| formula | space group | case | theory | remark | result |
|---|---|---|---|---|---|
| Ba2AgSb | Fm-3m | O substituting for Sb | r2SCAN+rVV10 with HSE06 band edges | - | N_unpaired (q = +1) 0.00; N_unpaired (q = 0) 1 |
| Si30.8Mg3.8O65.4 glass | - | - | r2SCAN+rVV10 | a learned potential made the glass | high-frequency relative permittivity (ε∞) 2.21; static relative permittivity 4.41 |
| PdIn | Pm-3m | +1.6% uniaxial strain along [110] | DFT-r2SCAN | - | lowest zone-center optical phonon frequency (negative if imaginary) 130.8 cm⁻¹ |
| Ni5Rh4Zn | C2/m | - | DFT-r2SCAN | - | average Bader volume of Ni 10.7 Å³; average Bader volume of Rh 14.7 Å³; average Bader volume of Zn 10.4 Å³ |
| anti-K2NiF4-type Ca4Bi2O | - | - | r2SCAN+rVV10 and r2SCAN | - | effective LO phonon energy ħω_LO 25 meV |
| NaHg5 | Cmmm | - | DFT-r2SCAN | - | real dielectric function ε1(633 nm) -0.53; imaginary part of the relative permittivity at 633 nm 18 |
| Y6WO12 | R-3 | (0001) surface, ending in 3 O over 3 O and 3 Y | DFT-r2SCAN | - | surface energy per unit area 0.9 J m⁻² |
| CoHfBr6 | P-31c | - | DFT-HSE06 | - | calculated Eg^dir 3.60 eV; calculated band-gap energy (incl. SOC) 3.54 eV |